Calculated properties

With r2SCAN+rVV10, we obtain for O2 Ra5 Sb2 (P4/mmm, No. 123) a unit cell volume of 325.5 Å³, a number of atoms in the cell of 9 and a volume per atom of 36.17 Å³.